Simulation summary

Cu2MnGeS4 (I-4) by hybrid DFT (HSE06) -> formation energy per atom -0.64 eV/atom
CoGaSe3 (Pmc21) by r2SCAN+rVV10 -> formation energy per atom -0.48 eV/atom
Na<sub>2</sub>SrCeO<sub>4</sub> (P2/m) by DFT (r2SCAN) -> formation energy per atom -2.72 eV/atom
Ca<sub>3</sub>ZnO (Pm-3m) by DFT (r2SCAN) -> formation energy per atom -1.33 eV/atom
Cs3Li3P2 (R-3m) by DFT (PBEsol) -> formation energy per atom -0.43 eV/atom
BiNiO<sub>2</sub>F (Cm) by r2SCAN+rVV10 -> formation energy per atom -1.61 eV/atom
InAu<sub>2</sub>Sb (P4/mmm) by r2SCAN-L -> formation energy per atom -0.11 eV/atom
Tl2HfBr4Cl2 (C2/m) by r2SCAN+rVV10 -> formation energy per atom -1.52 eV/atom